{"compound": "Ta4CuB", "space_group": "P4/mcc", "method": "r2SCAN", "interband imaginary permittivity ε″ at 3 eV": 16, "interband imaginary permittivity ε″ at 5 eV": 11}
{"compound": "LaY2Sn", "space_group": "P4/mmm", "method": "r2SCAN", "λ at the reflectance dip [nm]": 410, "reflectance at the dip minimum [%]": 40}
{"compound": "Rb2CaPbF6", "space_group": "Fm-3m", "method": "r2SCAN", "avg. Bader vol. (Rb) [Å^3]": 28.6, "avg. Bader vol. (Ca) [Å^3]": 11.2, "avg. Bader vol. (Pb) [Å^3]": 20.7, "avg. Bader vol. (F) [Å^3]": 18.1}
{"compound": "orthorhombic Rh6Zn5Si", "space_group": "Immm, orthorhombic", "method": "r2SCAN", "elastic stiffness C44 [GPa]": 111, "elastic stiffness C55 [GPa]": 68.3, "elastic stiffness C66 [GPa]": 109}
{"compound": "NbV5W6", "space_group": "Immm", "method": "r2SCAN", "per-atom electron population of the occupied Nb(4d) states": 4.4, "band center ε_4d − EF of occupied Nb states [eV]": -2.35, "per-atom electron population of the occupied V(3d) states": 3.9, "band center ε_3d − EF of occupied V states [eV]": -1.58, "per-atom electron population of the occupied W(5d) states": 5.0, "band center ε_5d − EF of occupied W states [eV]": -2.15}
{"compound": "tetragonal yttrium tetraboride (YB4)", "space_group": "P4/mbm, tetragonal", "method": "r2SCAN", "principal component of the electric field gradient at the yttrium site [×10²¹ V/m²]": -2.02, "electric field gradient asymmetry η at the yttrium nucleus": 0.74}
{"compound": "Na3Sb(BO3)(PO4)", "space_group": "P21/m", "method": "r2SCAN", "energy above the convex hull [meV/atom]": 51, "E_coh [eV atom⁻¹]": 4.90, "density [g/cm^3]": 3.34, "E_form (SOC) [eV atom⁻¹]": -2.185}
{"compound": "Sc2TaRu5Si2", "space_group": "P4/mbm", "method": "r2SCAN", "ωp [eV]": 2.53, "root-mean-square Fermi velocity [×10⁵ m/s]": 3.06, "ρ0 × λ [×10⁻¹⁶ Ω m²]": 25.6, "ωp,min [eV]": 2.09, "maximum Drude plasma frequency [eV]": 3.24, "resistivity–mean free path product along the best axis [×10⁻¹⁶ Ω m²]": 16.1}
{"compound": "Fd-3m Pd13Te3(100) on P42/mnm TiO2(100)", "method": "r2SCAN+rVV10", "remark": "this method failed a lab check: work of separation", "work of interfacial separation [J/m^2]": 0.90}
{"compound": "monoclinic C12H8B2I2", "space_group": "C2/m, monoclinic", "method": "r2SCAN+rVV10", "conduction-band effective mass [m_e]": 1.30}
{"compound": "orthorhombic Ta2CoP", "space_group": "Amm2, orthorhombic", "method": "r2SCAN", "mean atomic volume [A^3/atom]": 14}
{"compound": "NaCuNpCl6", "space_group": "P-31c", "system": "237Np Mössbauer spectrum", "method": "r2SCAN+rVV10", "isomer shift at Np nuclei (NpAl2 standard) [mm/s]": -3}
{"compound": "tetragonal Li2SrOs2O7", "space_group": "I4/mmm, tetragonal", "method": "r2SCAN", "maximum integrated spin magnetization within an atomic sphere [Bohr magnetons]": 1.03}
{"compound": "Y6C2PS3", "space_group": "C2/m", "method": "r2SCAN", "elastic stiffness C46 [GPa]": 16.1}
{"compound": "SrCaAg2AsP", "space_group": "P3m1", "system": "1 + 1 superlattice", "method": "MS2", "remark": "doubtful: it includes the strain energy of another functional's geometry", "formation energy [eV atom⁻¹]": -0.8}
{"compound": "trigonal CsPuVCl6", "space_group": "P312, trigonal", "method": "r2SCAN+U+rVV10 shifted to the HSE06 gap", "refractive index extrapolated to infinite wavelength": 1.61, "high-frequency relative permittivity": 2.60, "index of refraction n for 589 nm light": 1.63, "long-wavelength birefringence": 0.024, "Δn(589 nm)": 0.027, "Abbe's number": 51}